First-principles data

HSE06 hybrid DFT gives neutral V_O (site 1 of 4) in Ag3As2O8 (P-1) (26-atom cell) a DOS within ~0.4 eV of E_F of 0.209 states/eV per atom.